r²SCAN+U run on InGeWO6 (P42nm) finished: abs(m_spin) on W (SOC) = 0.44 μB
r²SCAN run on CmCuZnAs2 (P3m1) finished: size of the spin moment μS per curium atom with spin-orbit interaction included = 6.58 μB, total spin moment (SOC included) = 6.83 μB per formula unit
r²SCAN run on Na2CuHgF6 (P21/c) finished: abs(m_spin) on Cu (SOC) = 0.76 μB, total spin moment (SOC included) = 1.00 μB per formula unit
r²SCAN run on Fr2PaF6 (P-3m1) finished: abs(m_spin) on Pa (SOC) = 0.73 μB, total spin moment (SOC included) = 0.95 μB per formula unit
r²SCAN+U+rVV10 run on Br8Cu2KOs (P-1) finished: abs(m_spin) on Cu (SOC) = 0.19 μB, abs(m_spin) on Os (SOC) = 1.20 μB
r²SCAN run on F7Na3Np (Cm) finished: abs(m_spin) on Np (SOC) = 2.44 μB, total spin moment (SOC included) = 2.86 μB per formula unit
r²SCAN run on BaUNi2As2 (P-3m1) finished: abs(m_spin) on U (SOC) = 1.85 μB, abs(m_spin) on Ni (SOC) = 0.22 μB, total spin moment (SOC included) = 1.93 μB per formula unit
r²SCAN run on La2IrS5 (Pbam) finished: abs(m_spin) on Ir (SOC) = 0.12 μB, total spin moment (SOC included) = 0.26 μB per formula unit